First-principles data

MACE-MPA-0 (machine-learned potential) run on Mg3VRh4 in P4/mmm finished: conventional cell volume (Z = 1) = 117.1 Å³
r2SCAN run on Zr3TeO8 in P21/c finished: conventional cell volume (48 atoms) = 600.0 Å³
PET-OMat-S (machine-learned potential) run on trimanganese silicide in Fm-3m finished: conventional cell volume = 177.4 Å³, number of formula units Z = 4
TPSS run on TaSi2C3 in P3m1 finished: conventional cell volume (6 atoms) = 70.10 Å³